Task: estimate the HSEsol+SOC result for Ti₃C₂N in P3̄m1, #164.
Answer: computed bandgap 0.00 eV

Task: estimate the r2SCAN+rVV10 result for VSc₂Te₄ in Cm, #8.
Answer: hole mass 14° off [101̄] 0.38 m_e and m_h* perpendicular to that direction 1.2 m_e

Task: estimate the DFT (r2SCAN) result for SnAu₂Pd₈ in C2/m, #12.
Answer: DOS at the Fermi level 0.63 per eV per atom

Task: estimate the DFT (r2SCAN) result for beta-Y₂NCl₃ (at T = 600 K).
Answer: lattice thermal conductivity 2.1 W/m-K, κ_L (isotopically pure) 2.1 W/m-K, lattice thermal conductivity κ_L for 100 nm grains 1.7 W/m-K, lattice component of thermal diffusivity 1.2 mm²/s, isochoric volumetric heat capacity 1.74 MJ/(m³ K) and heat-capacity-weighted anharmonic linewidth-to-frequency ratio in percent 4.0

Q: What does r2SCAN+rVV10 give for LaRh3Cu2 in P6/mmm?
A: The particle elongation (Gibbs–Wulff construction) is 1.06, the flatness of the crystal's equilibrium form is 1, the Wulff-averaged surface energy is 2.073 J/m^2, the ΔE_f (5 nm particle) is -0.078 eV/atom and the sphericity of the Wulff shape is 0.98.

Task: estimate the DFT (r2SCAN) result for In₃Zr₄Y₂N₃ in C2/c, #15.
Answer: electron occupation of the 5p subshell per indium atom 2.3, DOS-weighted average of E − E_F over occupied In 5p states -2.64 eV, electron occupation of the 2p subshell per nitrogen atom 4.0 and DOS-weighted average of E − E_F over occupied N 2p states -4.89 eV

Q: What does r2SCAN with HSE06 band edges give for a substitutional iron impurity at the aluminum site (Fe(Al)) in AlCd₂AgS₄ in I4̄2m, #121?
A: The number of unpaired electrons per defect of charge 0 is 5 and the number of unpaired electrons per defect of charge -1 is 4.

Task: estimate the DFT (r2SCAN) result for AuRhBaP in P4/nmm, #129.
Answer: wavelength of the dip in reflectivity 400 nm and reflectance at the dip 32 %

Task: estimate the r2SCAN+rVV10 with HSE06 band edges result for C2/m AlNbO4(001) on P63mc ZnO(10-10).
Answer: VBO (AlNbO₄ relative to ZnO) -1.73 eV and CBO (AlNbO₄ relative to ZnO) 0.861 eV

Task: estimate the r2SCAN+rVV10 result for Bi₄Pt in C2/c, #15.
Answer: ρλ product along the least favorable axis 36.3 ×10⁻¹⁶ Ω m²

Q: What does r2SCAN+U give for the (111̄) surface of AgNiC₂O₆ in C2/c, #15 (terminated by 2 O, with C beneath)?
A: The occupied surface-state level above the bulk VBM is 0.10 eV and the half the trace of the surface stress tensor (tensile positive) is 1.1 N/m.

Q: What does DFT (r2SCAN) give for Sc3Zn9Ga2 in Immm?
A: The electron occupation of the 4p subshell per gallium atom is 3.4 and the DOS-weighted average of E − E_F over occupied Ga 4p states is -3.35 eV.

Q: What does r2SCAN, Reuss's bound at 300 K give for Ni₁₉Ge₁₂ in C2, #5?
A: The bulk modulus (Reuss bound) at 300 K calculated with r²SCAN is 162.6 GPa.

Q: What does r2SCAN + SOC give for mobile holes (h⁺) in CeSr₂O₄ in Pbam, #55?
A: The peak relaxation-time-normalized power factor at 300 K is 5.8 ×10¹⁰ W/(m K² s), the peak relaxation-time-normalized power factor at 600 K is 7.9 ×10¹⁰ W/(m K² s) and the peak relaxation-time-normalized power factor at 900 K is 7.4 ×10¹⁰ W/(m K² s).

Task: estimate the r2SCAN+D3(BJ) result for In3Se4 in R-3m (-3.6% uniaxial strain along [1-100]).
Answer: atomic volume 24.8 Å3/atom

Task: estimate the r2SCAN+rVV10 result for Y₁₀SiSb₅ in Pmc2₁, #26.
Answer: DOS(E_F) (with SOC) 0.68 per eV per atom

Task: estimate the DFT (r2SCAN) result for Sc₂H₃P₃O₉ in P6₃/m, #176.
Answer: maximum phonon frequency 2506 1/cm, average phonon frequency ⟨ω⟩ 649 1/cm, Debye temperature from the mean phonon frequency 1245 K, widest phononic band gap 1235 1/cm, ZPE 120.7 meV/atom and specific heat capacity at constant volume c_V (T = 298 K) 0.746 kJ/(kg K)

Q: What does DFT (r2SCAN) give for CeNpPSe in R3m?
A: The atomic volume is 25.8 Å3/atom.

Task: estimate the r2SCAN+rVV10 result for SrCa2PbS4 in Imma.
Answer: ΔE_hull 21 meV/atom, cohesive energy of the solid 4.74 eV/atom, D_calc 4.21 g/cc and formation energy E_f calculated with spin–orbit coupling (SOC) -1.985 eV/atom

Q: What does DFT (r2SCAN) give for Al₇Ag₄ in C2/m, #12?
A: The reflectivity at 450 nm is 78 %, the reflectivity at 550 nm is 79 %, the reflectivity at 633 nm is 79 % and the reflectivity at 650 nm is 79 %.

Task: estimate the DFT (r2SCAN) result for SnAlHf₄C₂ in P6̄m2, #187.
Answer: distance between the nearest hafnium and carbon atoms 2.26 Å, distance between the nearest hafnium and aluminum atoms 2.99 Å and distance between the nearest hafnium and tin atoms 3.06 Å

Task: estimate the DFT (r2SCAN) result for V₅TaC₆ in C2/m, #12.
Answer: mean Ta Bader volume 9.9 Å3, mean V Bader volume 7.5 Å3 and mean C Bader volume 10.7 Å3

Q: What does DFT (r2SCAN) give for CdSr₂C₃N₆ in C2/m, #12?
A: The speed of sound (longitudinal, polycrystalline) is 5.080 km s⁻¹, the polycrystalline transverse sound velocity is 2.067 km s⁻¹ and the Θ_D (elastic) is 277.9 K.

Q: What does hybrid DFT (HSE06) give for Cl₂O in Imm2, #44?
A: The computed lowest direct bandgap is 2.17 eV.

Task: estimate the DFT (r2SCAN) result for GaPd₄Sr₂Sb₃ in P4̄m2, #115.
Answer: partial DOS of Sr 4d states at E_F per eV and Sr atom 0.47, partial DOS of Pd 4d states at E_F per eV and Pd atom 0.35, partial DOS of Ga 4s states at E_F per eV and Ga atom 0.15, partial DOS of Ga 4p states at E_F per eV and Ga atom 0.54, partial DOS of Sb 5s states at E_F per eV and Sb atom 0.059 and partial DOS of Sb 5p states at E_F per eV and Sb atom 0.58

Q: What does DFT (r2SCAN) give for SnNi₃ in P6₃/mmc, #194?
A: The cell length a is 5.246 Å, the c is 4.206 Å, the D_calc is 9.767 g/cc and the mean distance to the closest neighbouring atom is 2.539 Å.
Experiment gives it a = 5.297 Å (Mg3Cd type, LT, annealed at 700 °C, in Ni-P-Sn multiphase sample, XRD).

Q: What does r2SCAN+rVV10 with HSE06 band edges give for I-4 ZnGa2S4(100) on F-43m ZnS(100)?
A: The VBO (ZnGa₂S₄ relative to ZnS) is -0.22 eV and the CBO (ZnGa₂S₄ relative to ZnS) is -0.05 eV.

Q: What does DFT (r2SCAN) give for RuBiBaO₆ in P312, #149?
A: The maximum phonon frequency is 648 1/cm, the average phonon frequency ⟨ω⟩ is 324 1/cm, the Debye temperature from the mean phonon frequency is 621 K, the widest phononic band gap is 92 1/cm, the ZPE is 60.2 meV/atom and the specific heat capacity at constant volume c_V (T = 298 K) is 0.326 kJ/(kg K).

Q: What does r2SCAN+rVV10 with HSE06 band edges give for Pna2₁ MgSiN₂(100) covered by P3̄m1 Sm₂O₂Se(011̄1) (remark: 4f levels left out)?
A: The VBO (Sm₂O₂Se relative to MgSiN₂) is 1.18 eV and the CBO (Sm₂O₂Se relative to MgSiN₂) is -1.44 eV.

Q: What does r2SCAN+U give for CrPaRuO6 in P-31c?
A: The atomic volume is 11.5 Å3/atom.

Task: estimate the DFT (r2SCAN) result for Ir₂Cr in Pnma, #62.
Answer: main component V_zz of the EFG tensor at Cr 0.37 ×10²¹ V/m², size of the Cr NMR quadrupolar coupling C_Q 1.33 MHz and highest nuclear quadrupole resonance frequency of chromium 0.668 MHz

Q: What does r2SCAN+rVV10 shifted to the HSE06 gap give for C₈H₇NdO₉ in P1̄, #2?
A: The n (λ = 589 nm, E at 53° to b) is 1.65, the refractive index n for 589 nm light polarised at 31° to the c axis is 1.68 and the refractive index nearly perpendicular to (100) at a wavelength of 589 nm is 1.77.